DFT results

HSE06 predicts that Pd<sub>3</sub>PtY<sub>4</sub> (space group P4/mmm, No. 123) (remark: doubtful: it includes the strain energy of another functional's geometry) has a ΔH<sub>f</sub> of -1.12 eV per atom.